Calculated properties

When orthorhombic CdCrO4 (cadmium(II) chromate) (Cmcm, no. 63) (at 600 K) is calculated with r²SCAN, the lattice thermal conductivity along the a axis within a single 100 nm grain is 2.1 W/m-K, the lattice thermal conductivity along the b axis within a single 100 nm grain is 1.1 W/m-K and the intragranular κ_lat along the c axis (grain size 100 nm) is 1.4 W/m-K.